Computed values

We ran vdW-DF3-opt2 on CrRh [R-3m] (remark: not the ground state; doubtful) and found that its lowest q = 0 optical phonon frequency ν_opt (minus sign if imaginary) is 127.9 cm⁻¹.

We ran HSE on intermetallic Mn₂AlIn [P4/mmm] and found that its lowest q = 0 optical phonon frequency ν_opt (minus sign if imaginary) is 127.0 cm⁻¹.

We ran GGA-PBEsol on orthorhombic ZnSiN2 [Pna21] (+1% biaxial strain in the (001) plane, other dimensions held) and found that its lowest q = 0 optical phonon frequency ν_opt (minus sign if imaginary) is 139.2 cm⁻¹, its orientationally averaged electronic relative permittivity εr,∞ is 5.236 and its direction-averaged n(0) is 2.288. In experiments on ZnSiN2 (Pna21), the refractive index is 2.18 (film, at 676.4 nm, in the basal plane, TM guided mode, assumed to be n_y).

We ran r²SCAN on the potassium copper phosphide K₃Cu₃P₂ [R3̄m] (at 4 GPa) and found that its lowest q = 0 optical phonon frequency ν_opt (minus sign if imaginary) is 100.2 cm⁻¹.

We ran PBEsol+D3(BJ) on the barium gold arsenide Ba₂AuAs [Fm3̄m] and found that its lowest q = 0 optical phonon frequency ν_opt (minus sign if imaginary) is 65.24 cm⁻¹.

When Ti5CN4 [P-6m2] is calculated with GGA-PBEsol, the lowest q = 0 optical phonon frequency ν_opt (minus sign if imaginary) is 62.48 cm⁻¹.

When NbHf₂Se₂Te₄ [P3m1] is calculated with rVV10, the lowest q = 0 optical phonon frequency ν_opt (minus sign if imaginary) is 18.46 cm⁻¹.

We ran SevenNet-l3i5 (machine-learned potential) on the lead aluminum niobium oxide Pb₂AlNbO₆ [Fm3̄m] and found that its lowest q = 0 optical phonon frequency ν_opt (minus sign if imaginary) is -32.61 cm⁻¹.